We ran DFT-LDA on Ta3Cu [Pm-3n] and found that its bulk modulus B is 214 GPa. We ran hybrid DFT (HSE06) on BaCu4As2 [R-3m] (+0.8% biaxial strain in the (0001) plane) and found that its calculated energy gap is 0.0 eV. When Mg on Dy's site in Li3DySb2 [P-3m1] (in the growth that favours it most) is calculated with r2SCAN with HSE06 band edges, the formation energy in the 0 charge state with the Fermi level at the valence band maximum is 0.50 eV and the formation energy in the -1 charge state with the Fermi level at the valence band maximum is 0.50 eV. We ran DFT (r2SCAN) on Cs2KFe(CN)6 [P21/c] and found that its ⟨q_Bader⟩(Cs) is 0.91 e, its ⟨q_Bader⟩(K) is 0.89 e, its ⟨q_Bader⟩(Fe) is 1.22 e, its ⟨q_Bader⟩(C) is 0.81 e and its ⟨q_Bader⟩(N) is -1.47 e. When trippkeite As₂CuO₄ is calculated with DFT (r2SCAN), the hull distance is 0.0 meV atom⁻¹, the atomization energy per atom is 4.13 eV/atom and the mass per unit volume is 4.41 g/cc. Measurements on it find a density of 4.49 g/cm³ (trippkeite, single crystal). When monoclinic CoO₅ScZr [Cc, No. 9] is calculated with r2SCAN+U, the enthalpy of formation is -2.9 eV/atom. When a (1 1 0) slab of tetragonal CrZnZr₂ [P4/mmm, No. 123] (11.5 Å slab) is calculated with DFT (r2SCAN), the magnetic moment is 0.5 Bohr magnetons per atom. We ran r2SCAN with HSE06's shift on a-Se₅₇As₂₈Te₁₅ (remark: a learned potential made the glass; this method failed a lab check: Tauc gap, between like materials) and found that its calculated Tauc gap is 1.262 eV.